Computed values

formula	symmetry	method	specific isochoric heat capacity cv at T = 298 K [J/(g K)]
B2F2O3Sn	P31m	r²SCAN+rVV10	0.531
F8GeZn2	C2/m	DFT (r2SCAN)	0.635
Sr2MnGe2O7	P-421m	r²SCAN+U	0.477
FeTiF6	P-1	r²SCAN+U	0.759
Ba2InO3Br	P4/nmm	DFT (r2SCAN)	0.303
cubic TeZn	-	r²SCAN+rVV10	0.249
H2LiO4P	Pna21	DFT (r2SCAN)	1.01
I2OTa	C2/m	r²SCAN+rVV10	0.201
Cd2Zn2Te3Se	C2	r²SCAN+rVV10	0.236
MgCoP4O12	C2/c	r²SCAN+U	0.705
AgAl2CuTe4	I-42m	r²SCAN+rVV10	0.256
CaAl4O7	C2/c	DFT (r2SCAN)	0.762
HfMnS6Sc2	R3	DFT (r2SCAN)	0.440
O12Sb5Sm3	I-43m	DFT (r2SCAN)	0.323
Ti(AsO4)F	C2/c	DFT (r2SCAN)	0.617
CsPrS2	R-3m	r²SCAN+rVV10	0.281
BiS3Sb	Pnma	r²SCAN+rVV10	0.274
rock-salt FNa	-	DFT (r2SCAN)	1.06
Ag2CuPO4	P1	DFT (r2SCAN)	0.405
LiN4ReSr2	P21/m	DFT (r2SCAN)	0.360
AsK4Na2Sb	P-6m2	r²SCAN+rVV10	0.488
CaIr(BO3)2	R-3	DFT (r2SCAN)	0.447
ordered Hg0.5Zn0.5S	Pna21	DFT (r2SCAN)	0.279
TlDyS2	R-3m	r²SCAN+rVV10	0.219